Formula; Space group; System; Method; Remark; Result
La3Al; I4/mmm; -; r2SCAN meta-GGA; -; "density of states within about 0.2 eV of the Fermi energy 1.282 states/eV per atom; average electron speed at the Fermi level 3.633 10⁵ m/s; Drude ħω_p (rms average over x, y and z) 4.384 eV; intraband plasma frequency ω_p (E ∥ ab) 4.494 eV; directionally averaged resistivity–mean free path product 10.97 10⁻¹⁶ Ω m²; basal-plane resistivity scaling figure of merit (ρ_0λ) 10.54 10⁻¹⁶ Ω m²"
MnSn2Se4; R-3m; -; r2SCAN+rVV10; -; computed bandgap energy 0.00 eV
GeSi8C; R3m; +0.5% biaxial strain in the (10-10) plane; DFT (PBEsol); without LO-TO splitting; ω_max(Γ) 718 cm-1
ScCrTe4; Imma; -; r2SCAN+rVV10; -; D(E_F) 0.36 per eV per atom
PbZrO3; Pbam; O vacancy, site 4e at 0 0 0.3, in the growth that favours it most; r2SCAN with HSE06 band edges; further charges may be stable; "formation energy in the +2 charge state with the Fermi level at the valence band maximum -2.90 eV; formation energy in the +1 charge state with the Fermi level at the valence band maximum -0.01 eV; formation energy in the 0 charge state with the Fermi level at the valence band maximum 2.64 eV; formation energy in the -1 charge state with the Fermi level at the valence band maximum 6.38 eV; formation energy in the -2 charge state with the Fermi level at the valence band maximum 9.68 eV"
Tl6WO12; R-3; +6.75% shear strain between [11-20] and [0001]; r2SCAN meta-GGA; -; "optical absorption threshold at 10 per micron 2.355 eV; reflectance R at λ = 589 nm 24.13 %; 589 nm refractive index 2.891; extinction coefficient at 589 nm 0.320; 193 nm refractive index 1.552; extinction coefficient at 193 nm 0.928"
Sr0.5Ca0.5SnO3/PbTiO3 heterostructure on SrTiO3(001); -; -; a dielectric-dependent hybrid + SOC; -; "VBM of the first layer relative to the second layer -1.91 eV; computed E_g(first layer) 5.00 eV; computed E_g(second layer) 2.41 eV"
F-43m ScPdSb(110) on Amm2 KNbO3(010); -; -; r2SCAN+rVV10 with HSE06 band edges; -; "VBM of the film relative to the substrate 3.63 eV; CBM of the film relative to the substrate 0.74 eV"